Calculated properties

B2 ScAg (space group #221) by DFT (PBE) -> calculated density 6.25 g cm⁻³, formation energy with respect to competing phases -31 meV atom⁻¹, cohesion energy 3.61 eV/atom, electronic density of states at the Fermi level N(EF) 0.77 per eV per atom
ordered Ga0.5Al0.5Cl3 (space group #149) by r²SCAN+rVV10 -> calculated density 2.84 g cm⁻³, formation energy with respect to competing phases 3 meV atom⁻¹, cohesion energy 3.42 eV/atom